First-principles data

Formula; Space group; Case; Theory; Change in volume [%]
CdSn3O4 (cadmium tin oxide); I4mm, No. 107; at 4 GPa; HSE06+D3; -7.563